With r²SCANh, we obtain for HfTi$_2$O$_6$ in #149 a unit-cell volume (9 atoms) of 96.84 Å³.

With PET-OMat-S (machine-learned potential), we obtain for YIr$_2$Si$_2$ in #129 a conventional cell volume of 168.3 Å³ and a number of formula units Z of 2.

With PBEsol, we obtain for TaVGe in #69 a unit-cell volume of 366.8 Å³ and a number of formula units Z of 8.

Calculations on SrGe$_2$IBr$_5$ in #8 with r²SCAN+rVV10 yield a unit cell volume of 596.1 Å³ and a number of atoms in the cell of 18.

With MACE-MPA-0 (machine-learned potential), we obtain for MnFeNi6 in P4/mmm a unit cell volume (Z = 1) of 90.41 Å³.

Calculations on Na2Li2Ta3NbTe8 in Cm with r2SCAN yield a cell volume V of 768.2 Å³ and a number of formula units Z of 2.

Calculations on Ta5VC3 in P3m1 with r²SCAN+D3(BJ)-ATM yield a unit cell volume of 119.3 Å³ and a number of atoms in the cell of 9.

Calculations on elpasolite Cs$_2$NaLaBr$_6$ in #225 with r2SCAN yield a cell volume V (40 atoms) of 1554 Å³ and a volume per atom of 38.86 Å³.

Calculations on HCdOCl in P63mc with PBE yield a volume of the conventional unit cell (Z = 2) of 128.9 Å³.

Calculations on ordered K0.25Rb0.75SrBi in No. 107 with PBEsol yield a unit cell volume (24 atoms) of 1102 Å³.

With PET-MAD-S 1.6+D3(BJ) (machine-learned potential), we obtain for Mg$_4$Te$_3$S in #38 a cell volume of 501.2 Å³, a number of formula units Z of 2 and a volume per atom of 31.33 Å³.

With r²SCANh, we obtain for Ag$_2$BeSiS$_4$ in #82 a unit cell volume of 305.4 Å³ and a number of formula units Z of 2.

Calculations on Rb2CeBiSe4 in P2/m with r²SCAN+rVV10 yield a conventional cell volume (8 atoms) of 258.2 Å³.

Calculations on W$_2$Mo$_3$ in #139 with r2SCAN yield a unit cell volume of 157.4 Å³ and a number of formula units Z of 2.

With PET-OMAD-S (machine-learned potential), we obtain for Y$_4$AlAs$_5$ in #87 a unit cell volume of 457.4 Å³ and a number of atoms in the cell of 20.

Calculations on Zr2AlRu3 in P-3m1 with PBE yield a unit-cell volume of 97.73 Å³, a number of atoms in the cell of 6 and a volume per atom of 16.29 Å³.

Calculations on Pd$_3$Sb$_2$Se$_2$ in #12 with PBE yield a cell volume of 601.5 Å³, a number of atoms in the cell of 28 and a volume per atom of 21.48 Å³.

Calculations on BaAl$_2$TiO$_6$ in #155 with r2SCAN yield a unit cell volume (hexagonal axes) of 323.5 Å³ and a number of atoms in the cell of 30.

Calculations on TaRhCu$_2$ in #139 with r2SCAN yield a unit cell volume of 108.9 Å³, a number of formula units Z of 2 and a volume per atom of 13.62 Å³.

With r2SCAN, we obtain for SrTaO$_2$N in #7 a unit cell volume (Z = 4) of 263.4 Å³.

Calculations on SiGe in #156 with Tersoff (force field) yield a volume of the unit cell of 127.7 Å³ and a number of formula units Z of 3.

With r²SCAN+U, we obtain for Sr$_2$VMoO$_6$ in #65 a cell volume of 487.2 Å³ and a number of formula units Z of 4.

Calculations on wurtzite InP with LDA yield a unit cell volume of 99.56 Å³, a number of formula units Z of 2 and a volume per atom of 24.89 Å³.

Calculations on HfTiZr$_2$O$_8$ in #21 with vdW-DF2 yield a volume of the unit cell of 345.2 Å³, a number of formula units Z of 2 and a volume per atom of 14.38 Å³.

Calculations on B2 LaMg in #221 with r2SCAN yield a unit-cell volume of 63.00 Å³, a number of atoms in the cell of 2 and a volume per atom of 31.50 Å³.

Calculations on Mn$_4$Co$_4$C in #139 with r2SCAN yield a volume of the conventional unit cell (Z = 2) of 204.1 Å³.

Calculations on Pt$_5$NiZn$_4$ in #123 with r2SCAN yield a cell volume V of 139.9 Å³ and a number of atoms in the cell of 10.

With r2SCAN, we obtain for MnIrTe in #216 a unit cell volume (12 atoms) of 233.4 Å³ and a volume per atom of 19.45 Å³.

With rigid-ion Morse (force field), we obtain for MgZnSi2O6 in R3 a volume of the conventional unit cell (hexagonal axes, 30 atoms) of 270.9 Å³.

Calculations on Sc$_5$N$_3$P$_2$ in #166 with PET-OMat-S (machine-learned potential) yield a cell volume V (hexagonal axes) of 421.0 Å³ and a number of atoms in the cell of 30.

With BEEF-vdW, we obtain for AlNb2B6 in P6/mmm a unit cell volume of 80.89 Å³, a number of formula units Z of 1 and a volume per atom of 8.988 Å³.

With rev-vdW-DF2, we obtain for NbSeI in F-43m a unit cell volume of 1260 Å³ and a number of formula units Z of 16.